Simulation summary

AlPS2Se2 [C2, #5] by r2SCAN → unit cell volume (Z = 2) 298.3 Å³, volume per atom 24.86 Å³
SrAuPb2 [Cmcm, #63] by PBEsol → unit cell volume 473.0 Å³, number of formula units Z 4, volume per atom 29.56 Å³
AgUVO6 [P21/c] by r2SCAN+U → unit cell volume (36 atoms) 523.8 Å³
FeNbO3 [R-3] by PET-OMat-S (machine-learned potential) → unit cell volume (hexagonal axes) 350.4 Å³, number of formula units Z 6
Mg2Ti3O8 [P6_3mc, #186] by PBE → unit cell volume (26 atoms) 290.8 Å³
Ba2AsI [R-3m, #166] by SG4 → unit cell volume (hexagonal axes) 482.2 Å³, number of formula units Z 3
RbKHgP [P6_3mc, #186] by HISS → unit cell volume (Z = 2) 254.0 Å³, volume per atom 31.75 Å³
CrRh3 [P6_3/mmc, #194] by r2SCAN → unit cell volume 108.6 Å³, number of formula units Z 2
VRuB3 [Cmcm] by r2SCAN → unit cell volume 171.8 Å³, number of formula units Z 4
CsErS2 [R-3m, #166] by r2SCAN50 → unit cell volume (hexagonal axes, 12 atoms) 341.8 Å³, volume per atom 28.48 Å³
PbSe2O6 [P2_1/c, #14] by SCAN+rVV10 → unit cell volume 281.2 Å³, number of atoms in the cell 18, volume per atom 15.62 Å³
Sc5Ni2 [C2/c] by r2SCAN → unit cell volume (28 atoms) 562.8 Å³, volume per atom 20.10 Å³
GeSi7 [Cm, #8] by PBEsol → unit cell volume 327.1 Å³, number of atoms in the cell 16, volume per atom 20.44 Å³
Na3TeF [Pm-3m, #221] by r2SCAN+D4 → unit cell volume 100.8 Å³, number of atoms in the cell 5, volume per atom 20.16 Å³
In8P3As5 [R3m, #160] by PBEsol → unit cell volume (hexagonal axes) 1304 Å³, number of formula units Z 3, volume per atom 27.16 Å³
ScLiSSe [R3m, #160] by r2SCAN → unit cell volume (hexagonal axes) 255.2 Å³, number of atoms in the cell 12